Simulation summary

We ran r2SCAN on SrZrPd$_6$ (space group P4/mmm, no. 123) and found that its interband imaginary permittivity ε″ at 0.5 eV is 38, its interband imaginary permittivity ε″ at 0.75 eV is 15, its interband imaginary permittivity ε″ at 1 eV is 6.4, its interband imaginary permittivity ε″ at 1.25 eV is 5.7, its interband imaginary permittivity ε″ at 1.5 eV is 16 and its interband imaginary permittivity ε″ at 2 eV is 28.
When ErPdZn (space group P$\bar{6}$2m, no. 189) is calculated with r2SCAN, the interband imaginary permittivity ε″ at 0.5 eV is 119, the interband imaginary permittivity ε″ at 0.75 eV is 75, the interband imaginary permittivity ε″ at 1 eV is 35, the interband imaginary permittivity ε″ at 1.25 eV is 27, the interband imaginary permittivity ε″ at 1.5 eV is 18 and the interband imaginary permittivity ε″ at 2 eV is 11.
We ran r2SCAN on BaSrIn6 (space group P-6m2) and found that its interband imaginary permittivity ε″ at 3 eV is 11 and its interband imaginary permittivity ε″ at 5 eV is 4.9.
When Cs$_4$IrH$_6$ (space group R$\bar{3}$c, no. 167) is calculated with r²SCAN+rVV10, the interband imaginary permittivity ε″ at 0.5 eV is 4.4, the interband imaginary permittivity ε″ at 0.75 eV is 2.6, the interband imaginary permittivity ε″ at 1 eV is 1.6, the interband imaginary permittivity ε″ at 1.25 eV is 0.94, the interband imaginary permittivity ε″ at 1.5 eV is 0.24 and the interband imaginary permittivity ε″ at 2 eV is 0.30.